Task: estimate the r²SCAN with HSE06 band edges result for B vacancy in Zn4B6O13 [I-43m].
Answer: E_ZPL (electron capture, initial charge 0) 3.10 eV and classical electron capture barrier for charge state 0 0.01 eV

Q: What does r²SCAN with HSE06 band edges give for interstitial Mg in rutile MgF2 [P42/mnm] (remark: further charges may be stable)?
A: The zero-phonon line for hole capture in charge state 0 is 7.92 eV, the E_rel (h⁺ capture at q = 0) is 2.08 eV, the average vibrational quantum for hole capture by a center of charge 0 is 51 meV, the lower limit of the Huang-Rhys parameter for hole capture at q = 0 is 41.1, the classical barrier height E_b for nonradiative h⁺ capture at q = 0 is 4.08 eV and the PL peak position for radiative hole capture by the 0 charge state is 5.83 eV.

Q: What does r²SCAN with HSE06 band edges give for magnesium at the yttrium position in yttrium orthovanadate [#63]?
A: The E_ZPL (electron capture, initial charge 0) is 3.79 eV, the Franck–Condon relaxation energy on electron trapping by the 0 charge state is 1.12 eV, the mean phonon energy ħω for electron capture at q = 0 is 80 meV, the Huang–Rhys factor S (lower bound, electron capture, q = 0) is 14.0, the classical electron capture barrier for charge state 0 is 1.59 eV and the emission peak energy for radiative electron capture in charge state 0 is 2.67 eV.

Q: What does r²SCAN with HSE06 band edges give for P on Ga's site in Ga3AlP4 [I-42m] (site 2a at 0 0 0)?
A: The E_ZPL (electron capture, initial charge +2) is 1.27 eV, the Franck–Condon relaxation energy on electron trapping by the +2 charge state is 0.31 eV, the mean phonon energy ħω for electron capture at q = +2 is 37 meV, the Huang–Rhys factor S (lower bound, electron capture, q = +2) is 8.5, the classical electron capture barrier for charge state +2 is 0.73 eV and the emission peak energy for radiative electron capture in charge state +2 is 0.96 eV.

Q: What does r²SCAN with HSE06 band edges give for N on O's site in magnesite (MgCO3) [R-3c] (remark: further charges may be stable)?
A: The E_ZPL (electron capture, initial charge 0) is 3.58 eV, the Franck–Condon relaxation energy on electron trapping by the 0 charge state is 1.38 eV, the mean phonon energy ħω for electron capture at q = 0 is 112 meV, the Huang–Rhys factor S (lower bound, electron capture, q = 0) is 12.4, the classical electron capture barrier for charge state 0 is 0.88 eV and the emission peak energy for radiative electron capture in charge state 0 is 2.20 eV.

Task: estimate the r²SCAN+rVV10 with HSE06 band edges result for a missing barium atom in Ba4In2Te2Se5 [#127] (Wyckoff site 4g, x = 0.15, y = 0.66, z = 0) (remark: further charges may be stable).
Answer: E_ZPL (electron capture, initial charge -1) 1.72 eV, Franck–Condon relaxation energy on electron trapping by the -1 charge state 0.29 eV, mean phonon energy ħω for electron capture at q = -1 16 meV, Huang–Rhys factor S (lower bound, electron capture, q = -1) 18.0, classical electron capture barrier for charge state -1 1.78 eV and emission peak energy for radiative electron capture in charge state -1 1.43 eV

Q: What does r²SCAN with HSE06 band edges give for a missing palladium atom in BaPd(SO4)2 [#12] (remark: further charges may be stable)?
A: The E_ZPL (electron capture, initial charge -1) is 0.62 eV, the Franck–Condon relaxation energy on electron trapping by the -1 charge state is 0.61 eV, the mean phonon energy ħω for electron capture at q = -1 is 98 meV and the classical electron capture barrier for charge state -1 is 0.00 eV.

Task: estimate the r²SCAN with HSE06 band edges result for F on S's site in SrGaAlS4 [P4/nbm].
Answer: zero-phonon line for hole capture in charge state 0 2.80 eV, E_rel (h⁺ capture at q = 0) 1.30 eV, average vibrational quantum for hole capture by a center of charge 0 26 meV, classical barrier height E_b for nonradiative h⁺ capture at q = 0 0.43 eV, PL peak position for radiative hole capture by the 0 charge state 1.50 eV and photoluminescence linewidth at 300 K for recombination of a valence-band hole with the defect in charge state 0 0.64 eV

Task: estimate the r²SCAN+rVV10 with HSE06 band edges result for interstitial Se in Zr2SeS3 [C2/m] (remark: further charges may be stable).
Answer: zero-phonon line for hole capture in charge state -2 0.77 eV and classical barrier height E_b for nonradiative h⁺ capture at q = -2 0.07 eV

Q: What does r²SCAN with HSE06 band edges give for niobium at the molybdenum position in Mo2O4(P2O7) [#62] (Wyckoff position 4c at (0.25, 0.25, 0.48))?
A: The E_ZPL (electron capture, initial charge 0) is 2.65 eV, the Franck–Condon relaxation energy on electron trapping by the 0 charge state is 1.52 eV, the mean phonon energy ħω for electron capture at q = 0 is 75 meV, the Huang–Rhys factor S (lower bound, electron capture, q = 0) is 20.2, the classical electron capture barrier for charge state 0 is 0.21 eV and the emission peak energy for radiative electron capture in charge state 0 is 1.12 eV.

Task: estimate the r²SCAN with HSE06 band edges result for hydrogen in an interstitial position in Ba2WO3F4 [#9].
Answer: zero-phonon line for hole capture in charge state 0 4.17 eV, E_rel (h⁺ capture at q = 0) 1.17 eV, average vibrational quantum for hole capture by a center of charge 0 89 meV, lower limit of the Huang-Rhys parameter for hole capture at q = 0 13.2, classical barrier height E_b for nonradiative h⁺ capture at q = 0 1.93 eV and PL peak position for radiative hole capture by the 0 charge state 3.01 eV

Task: estimate the r²SCAN with HSE06 band edges result for K on Er's site in K3ErSi3O8(OH)2 [Pnma] (remark: further charges may be stable).
Answer: E_ZPL (electron capture, initial charge -1) 3.61 eV, Franck–Condon relaxation energy on electron trapping by the -1 charge state 1.40 eV, mean phonon energy ħω for electron capture at q = -1 84 meV, classical electron capture barrier for charge state -1 0.88 eV, emission peak energy for radiative electron capture in charge state -1 2.21 eV and 300 K emission peak width (FWHM) for capture of a CBM electron by the -1 charge state 0.84 eV

Q: What does r²SCAN with HSE06 band edges give for a missing calcium atom in CaB4S7 [#31]?
A: The E_ZPL (electron capture, initial charge -1) is 2.65 eV, the Franck–Condon relaxation energy on electron trapping by the -1 charge state is 0.32 eV, the mean phonon energy ħω for electron capture at q = -1 is 57 meV, the Huang–Rhys factor S (lower bound, electron capture, q = -1) is 5.6, the classical electron capture barrier for charge state -1 is 4.27 eV and the emission peak energy for radiative electron capture in charge state -1 is 2.33 eV.

Q: What does r²SCAN with HSE06 band edges give for hydrogen in an interstitial position in CuAlTeSe [#9] (remark: further charges may be stable)?
A: The E_ZPL (electron capture, initial charge +1) is 1.43 eV and the Franck–Condon relaxation energy on electron trapping by the +1 charge state is 1.39 eV.

Q: What does r²SCAN+rVV10 with HSE06 band edges give for tin at the arsenic position in orpiment (arsenic trisulfide) [#14] (Wyck. 4e, frac. coords [0.38, 0.18, 0.01])?
A: The E_ZPL (electron capture, initial charge 0) is 1.68 eV, the Franck–Condon relaxation energy on electron trapping by the 0 charge state is 0.43 eV, the mean phonon energy ħω for electron capture at q = 0 is 28 meV, the Huang–Rhys factor S (lower bound, electron capture, q = 0) is 15.6, the classical electron capture barrier for charge state 0 is 0.91 eV and the emission peak energy for radiative electron capture in charge state 0 is 1.25 eV.

Task: estimate the r²SCAN with HSE06 band edges result for calcium at the lanthanum position in La3MgAlS7 [#173].
Answer: E_ZPL (electron capture, initial charge 0) 2.94 eV, Franck–Condon relaxation energy on electron trapping by the 0 charge state 0.60 eV, mean phonon energy ħω for electron capture at q = 0 29 meV, Huang–Rhys factor S (lower bound, electron capture, q = 0) 20.7, classical electron capture barrier for charge state 0 2.27 eV and emission peak energy for radiative electron capture in charge state 0 2.34 eV

Q: What does r²SCAN with HSE06 band edges give for niobium at the zirconium position in Hf7ZrO16 [#1]?
A: The zero-phonon line for hole capture in charge state 0 is 3.72 eV, the E_rel (h⁺ capture at q = 0) is 0.92 eV, the average vibrational quantum for hole capture by a center of charge 0 is 73 meV, the lower limit of the Huang-Rhys parameter for hole capture at q = 0 is 12.5 and the PL peak position for radiative hole capture by the 0 charge state is 2.80 eV.

Q: What does DD-RSH-CAM give for a zirconium-on-strontium antisite defect in orthorhombic strontium zirconate [#62] (remark: further charges may be stable)?
A: The zero-phonon line for hole capture in charge state +1 is 5.77 eV, the E_rel (h⁺ capture at q = +1) is 1.46 eV, the average vibrational quantum for hole capture by a center of charge +1 is 63 meV, the classical barrier height E_b for nonradiative h⁺ capture at q = +1 is 3.17 eV, the PL peak position for radiative hole capture by the +1 charge state is 4.31 eV and the photoluminescence linewidth at 300 K for recombination of a valence-band hole with the defect in charge state +1 is 0.78 eV.

Task: estimate the r²SCAN with HSE06 band edges result for interstitial antimony in WSb2O6 [#2] (remark: further charges may be stable).
Answer: E_ZPL (electron capture, initial charge +5) 1.52 eV and Franck–Condon relaxation energy on electron trapping by the +5 charge state 1.06 eV

Task: estimate the r²SCAN with HSE06 band edges result for O vacancy in Sr2Zr7O16 [R-3] (site 6c at 0 0 0.43) (remark: further charges may be stable).
Answer: zero-phonon line for hole capture in charge state 0 4.03 eV, average vibrational quantum for hole capture by a center of charge 0 52 meV and PL peak position for radiative hole capture by the 0 charge state 3.05 eV

Q: What does r²SCAN with HSE06 band edges give for selenium at the sulfur position in strontium disulfide [#140]?
A: The zero-phonon line for hole capture in charge state -1 is 1.96 eV, the E_rel (h⁺ capture at q = -1) is 1.09 eV, the average vibrational quantum for hole capture by a center of charge -1 is 25 meV, the lower limit of the Huang-Rhys parameter for hole capture at q = -1 is 43.9, the classical barrier height E_b for nonradiative h⁺ capture at q = -1 is 0.17 eV and the PL peak position for radiative hole capture by the -1 charge state is 0.87 eV.

Task: estimate the r²SCAN with HSE06 band edges result for interstitial zinc in β-zinc pyrophosphate (remark: further charges may be stable).
Answer: zero-phonon line for hole capture in charge state 0 4.05 eV, E_rel (h⁺ capture at q = 0) 1.49 eV, average vibrational quantum for hole capture by a center of charge 0 57 meV, lower limit of the Huang-Rhys parameter for hole capture at q = 0 26.1, classical barrier height E_b for nonradiative h⁺ capture at q = 0 1.09 eV and PL peak position for radiative hole capture by the 0 charge state 2.55 eV

Q: What does r²SCAN+rVV10 with HSE06 band edges give for a nitrogen-on-selenium antisite defect in La4N2Se3 [#15] (Wyck. 4e, frac. coords [0, 0.4, 0.25])?
A: The E_ZPL (electron capture, initial charge 0) is 1.68 eV, the Franck–Condon relaxation energy on electron trapping by the 0 charge state is 0.66 eV, the mean phonon energy ħω for electron capture at q = 0 is 30 meV, the Huang–Rhys factor S (lower bound, electron capture, q = 0) is 22.1, the classical electron capture barrier for charge state 0 is 0.39 eV and the emission peak energy for radiative electron capture in charge state 0 is 1.02 eV.

Task: estimate the r²SCAN with HSE06 band edges result for hafnium at the yttrium position in yttrium oxyfluoride [#14].
Answer: zero-phonon line for hole capture in charge state 0 5.71 eV, E_rel (h⁺ capture at q = 0) 1.50 eV, average vibrational quantum for hole capture by a center of charge 0 57 meV, lower limit of the Huang-Rhys parameter for hole capture at q = 0 26.3 and PL peak position for radiative hole capture by the 0 charge state 4.21 eV